{"compound": "δ-WN", "space_group": "P-6m2", "system": "+1% biaxial strain in the (10-10) plane", "method": "HSE06", "remark": "without LO-TO splitting", "highest zone-center phonon frequency [cm-1]": 479}